Simulation summary

According to r²SCAN, δ′-Ti2N (I41/amd) has a cell volume (Z = 4) of 150.8 Å³ and a volume per atom of 12.57 Å³. According to r²SCAN, YScF6 (Fm-3m) has a cell volume of 589.2 Å³ and a number of atoms in the cell of 32. At the SevenNet-l3i5 (machine-learned potential) level, Al$_2$As$_2$In$_3$Sb$_3$ (Imm2) shows a cell volume (20 atoms) of 623.7 Å³. According to r²SCAN+rVV10, Rb3AgAu3 (Imm2) has a cell volume of 424.6 Å³ and a number of formula units Z of 2. At the WC level, ScIn2GaO6 (R3) shows a cell volume (hexagonal axes, 30 atoms) of 351.2 Å³. At the GGA-PBEsol level, pyrite-type NiS2 (Pa-3) shows a cell volume of 168.0 Å³ and a number of formula units Z of 4. According to r²SCAN, niobium hemicarbide (Nb$_2$C) (Pnnm) has a cell volume (6 atoms) of 84.04 Å³. At the r²SCAN level, Ba$_3$CaTe$_4$ (P4/mmm) shows a cell volume of 331.8 Å³ and a number of formula units Z of 1. According to WC, silver tetraiodocadmate (Ag$_2$CdI$_4$) (P$\bar{4}$2m) has a cell volume of 254.6 Å³ and a number of atoms in the cell of 7. At the PET-OMAD-S (machine-learned potential) level, B$_5$InP$_6$ (Cm) shows a cell volume of 320.7 Å³ and a number of formula units Z of 2. According to GGA-PBEsol, Al$_5$InPt$_4$ (Cm) has a cell volume of 330.4 Å³ and a number of atoms in the cell of 20. According to HSEsol, Ge$_2$Te$_3$ (C2/c) has a cell volume (Z = 8) of 1343 Å³. According to SevenNet-0 (machine-learned potential), BaO$_6$SrZr$_2$ (P$\bar{6}$m2) has a cell volume of 170.7 Å³ and a number of formula units Z of 1. According to r²SCAN, HfInY (P4/nmm) has a cell volume (6 atoms) of 157.7 Å³. According to MACE-MPA-0 (machine-learned potential), O$_7$Pb$_3$Zr$_2$ (I4/mmm) has a cell volume of 375.7 Å³, a number of formula units Z of 2 and a volume per atom of 15.65 Å³. According to r²SCAN, GeN$_2$Sc$_3$ (P6$_3$/mmc) has a cell volume of 167.8 Å³, a number of formula units Z of 2 and a volume per atom of 13.98 Å³.